Computed values

[DFT (r2SCAN)] BaYPdS3 (Cmcm, orthorhombic): ε2^inter(3 eV) = 1.5, ε2^inter(5 eV) = 6.0
[DFT (r2SCAN)] Zr5AlSb2 (I4/mcm, tetragonal): ε2^inter(3 eV) = 11, ε2^inter(5 eV) = 8.8
[DFT (r2SCAN)] Ca2InSn5 (Pbam): ε2^inter(0.5 eV) = 129, ε2^inter(0.75 eV) = 90, ε2^inter(1 eV) = 74, ε2^inter(1.25 eV) = 48, ε2^inter(1.5 eV) = 37, ε2^inter(2 eV) = 19
[DFT (r2SCAN)] YSc4Pt5 (P4/mmm): ε2^inter(0.5 eV) = 48, ε2^inter(0.75 eV) = 51, ε2^inter(1 eV) = 20, ε2^inter(1.25 eV) = 18, ε2^inter(1.5 eV) = 12, ε2^inter(2 eV) = 7.8
[DFT (r2SCAN)] Mg2Pt2Al (Immm, orthorhombic): ε2^inter(3 eV) = 10, ε2^inter(5 eV) = 6.3
[DFT (r2SCAN)] Ni3Zn3Ge (R-3m, rhombohedral): ε2^inter(0.5 eV) = 99, ε2^inter(0.75 eV) = 51, ε2^inter(1 eV) = 24, ε2^inter(1.25 eV) = 16, ε2^inter(1.5 eV) = 14, ε2^inter(2 eV) = 12
[DFT (r2SCAN)] Ba2Au15Sn2 (R-3m, rhombohedral): ε2^inter(3 eV) = 9.7, ε2^inter(5 eV) = 5.5
[DFT (r2SCAN)] ZrWSi (Pnma, orthorhombic): ε2^inter(3 eV) = 15, ε2^inter(5 eV) = 11
[DFT (r2SCAN)] Sr3Cu2Si2 (C2/m, monoclinic): ε2^inter(3 eV) = 7.5, ε2^inter(5 eV) = 5.5
[DFT (r2SCAN)] Pd6AuBi (P4/mmm, tetragonal): ε2^inter(3 eV) = 12, ε2^inter(5 eV) = 5.7
[DFT (r2SCAN)] NiIr2Pt (Pmm2, orthorhombic): ε2^inter(0.5 eV) = 156, ε2^inter(0.75 eV) = 133, ε2^inter(1 eV) = 98, ε2^inter(1.25 eV) = 77, ε2^inter(1.5 eV) = 54, ε2^inter(2 eV) = 33
[DFT (r2SCAN)] CaHg3 (P6_3/mmc, hexagonal): ε2^inter(3 eV) = 6.5, ε2^inter(5 eV) = 3.6
[DFT (r2SCAN)] CoPtSn4 (P4/mmm, tetragonal): ε2^inter(3 eV) = 16, ε2^inter(5 eV) = 8.6
[DFT (r2SCAN)] Cu2MnSn (Fm-3m, cubic): ε2^inter(0.5 eV) = 23, ε2^inter(0.75 eV) = 10, ε2^inter(1 eV) = 7.4, ε2^inter(1.25 eV) = 8.1, ε2^inter(1.5 eV) = 15, ε2^inter(2 eV) = 25
[r2SCAN+rVV10] CoSnSe3 (P2_1/m, monoclinic): ε2^inter(3 eV) = 12, ε2^inter(5 eV) = 7.5
[DFT (r2SCAN)] BaIn2Sn3 (P6/mmm, hexagonal): ε2^inter(0.5 eV) = 118, ε2^inter(0.75 eV) = 66, ε2^inter(1 eV) = 32, ε2^inter(1.25 eV) = 25, ε2^inter(1.5 eV) = 22, ε2^inter(2 eV) = 17